Calculated properties

- monoclinic Ba2K3O6Pu (space group C2/m, no. 12): r2SCAN minimum Pu–O interatomic distance 2.17 Å, minimum Ba–O interatomic distance 2.68 Å, minimum K–O interatomic distance 2.71 Å
- monoclinic Co3Ir2Rh (space group P21/m, no. 11): r2SCAN magnetization M 1.34 μ_B/atom
- monoclinic Cu3F12K2Ru (space group C2, no. 5): r2SCAN DOS effective mass m_d* of the conduction band 14 mₑ, 300 K effective density of conduction-band states N_C 1.4e+21 per cm³, gap to the next-higher conduction band in the same spin channel 0.00 eV, hole effective mass 36 mₑ, m*_DOS,h 13 mₑ, N_V (300 K) 1.2e+21 per cm³
- trigonal Au2SrTe2 (space group P-3m1, no. 164): r²SCAN+rVV10 density of electronic states at ε_F 0.034 per eV per atom
- Ta4Rh3Pd9 (space group P-6m2): r2SCAN average volume of tantalum atoms by Bader partitioning 12.9 Å3, average volume of rhodium atoms by Bader partitioning 15.7 Å3, average volume of palladium atoms by Bader partitioning 15.8 Å3
- cubic Cl6Cs2LiSc (space group Fm-3m, no. 225), under 1 GPa: PBEsol wavenumber of the lowest-lying optical phonon at the Brillouin zone centre (negative if imaginary) 57.74 cm-1, average high-frequency dielectric constant 3.348, direction-averaged n(0) 1.830, birefringence (n_e − n_o) 0.000
- triclinic strontium diselenite (space group P-1, no. 2), 600 K: r2SCAN force from third-order IFCs as % of that from second-order IFCs at classical thermal displacements 23, Γ_4ph as a percentage of Γ_total for heat-carrying phonons 21, coherence contribution to lattice thermal conductivity in percent 46
- YNi4Al (space group Cmmm): GAM atomic volume 14.4 Å³ per atom